Q: What does r2SCAN meta-GGA give for NiCo3Mg2 [P63/mmc, #194]?
A: The net magnetic moment is 5.05 μB per formula unit.

Q: What does r2SCAN meta-GGA give for Zr3Te2 [I4/mmm, #139]?
A: The net magnetic moment is 0.00 μB per formula unit.